Be1 O7 Si2 Sr2 (#113) by DFT-r2SCAN => total spin moment 0.00 μB per formula unit
Fe2B2O5 (P-1) by revTPSS (remark: in its own antiferromagnetic order) => total spin moment 0.00 μB per formula unit
F1 Li3 O4 S1 (#129) by DFT-r2SCAN => total spin moment 0.00 μB per formula unit
Co8 Ga1 Ni1 W2 (#156) by TM (remark: another spin order may be lower) => total spin moment 9.45 μB per formula unit
Co1 H1 La1 Si1 (#129) by DFT-r2SCAN => total spin moment 0.00 μB per formula unit
Au1 S2 Tl1 (#127) by DFT-r2SCAN => total spin moment 0.00 μB per formula unit
Fe1 Si2 W1 (#38) by DFT-PBE (remark: another spin order may be lower) => total spin moment 0.99 μB per formula unit
hexagonal BaVSe$_{3}$ by DFT-r2SCAN => total spin moment 1.01 μB per formula unit
B4 Cr1 Ti1 (#55) by DFT-r2SCAN => total spin moment 0.00 μB per formula unit
Al1 Co5 Ti4 (#123) by DFT-r2SCAN => total spin moment 3.88 μB per formula unit
Ca4 Co6 O13 (#42) by DFT-r2SCAN => total spin moment 0.00 μB per formula unit
Ga1 Ge1 Se1 (#166) by r2SCAN+D4 => total spin moment 0.00 μB per formula unit
C2 Co1 Pa1 (#38) by DFT-r2SCAN => total spin moment 0.00 μB per formula unit
C1 Cs1 F1 O2 (#11) by DFT-r2SCAN => total spin moment 0.00 μB per formula unit
TbRu2Ge2 (I4/mmm) by DFT-r2SCAN (remark: 4f moments left out) => total spin moment 0.00 μB per formula unit
Al1 Ga1 Re2 Si2 (#99) by DFT-r2SCAN => total spin moment 0.00 μB per formula unit